| Formula | Theory | Remark | Result |
|---|---|---|---|
| P212121 As2O5(101) on R-3c Al2O3(0001) | r2SCAN+rVV10 | - | ideal work of separation 1.62 J/m2; closest atomic contact across the interface 1.75 angstrom; interfacial dipole energy 0.81 eV |
| Gd₂BiO₂(103)/VB(010) | r2SCAN+rVV10 | - | ideal work of separation 2.41 J/m2; closest atomic contact across the interface 1.88 angstrom; Φ(film) − Φ(substrate) -0.47 eV |
| MnGa(110)/CaAg(010) | r2SCAN+rVV10 | - | ideal work of separation 1.60 J/m2; closest atomic contact across the interface 2.85 angstrom; Φ(film) − Φ(substrate) 1.81 eV |
| Ca₄Sb₂O(001)/ZnCO₃(10-14) | r2SCAN+rVV10 | - | ideal work of separation 0.83 J/m2; closest atomic contact across the interface 2.32 angstrom; interfacial dipole energy -0.98 eV |
| Cr₂AlC(0001)/YCu₅(0001) | r2SCAN+rVV10 | - | ideal work of separation 4.34 J/m2; closest atomic contact across the interface 2.50 angstrom; Φ(film) − Φ(substrate) 0.04 eV |
| ZrIr₃(110)/CdP₂(100) | r2SCAN+rVV10 | this method failed a lab check: work of separation | ideal work of separation 2.87 J/m2 |
| NbRu(101)/SrSn₂As₂(0001) | r2SCAN+rVV10 | - | ideal work of separation 1.80 J/m2; closest atomic contact across the interface 2.57 angstrom; Φ(film) − Φ(substrate) 0.79 eV |
| Mg₂Ge(110)/YPtSb(110) | r2SCAN+rVV10 | - | ideal work of separation 1.84 J/m2; closest atomic contact across the interface 2.64 angstrom; interfacial dipole energy -0.0811 eV |
| DyH₂(111)/ZnSe₂(100) | r2SCAN+rVV10 | this method failed a lab check: work of separation | ideal work of separation 2.70 J/m2 |
| F-43m AgI(110) on F-43m BN(110) | r2SCAN+rVV10 | - | ideal work of separation 0.217 J/m2; closest atomic contact across the interface 3.29 angstrom; interfacial dipole energy -0.0579 eV |
| P4/nmm BiOCl(001) on Fm-3m LiF(100) | r2SCAN+rVV10 | - | ideal work of separation 0.199 J/m2; closest atomic contact across the interface 3.14 angstrom; interfacial dipole energy 0.225 eV |
| orthorhombic SrZrO₃(001)/AlAs(110) | r2SCAN+rVV10 | - | ideal work of separation 1.84 J/m2; closest atomic contact across the interface 1.77 angstrom; interfacial dipole energy -1.48 eV |